[r²SCAN+DMFT at 600 K] Sr8LaHf3V6O27 in P-31m, double counting: following, bands: r2scan, kelvin: 600 (remark: with mostly assumed scattering): electronic thermal conductivity κ_e in the paramagnetic state at 600 K from DMFT = 3.2 W/m·K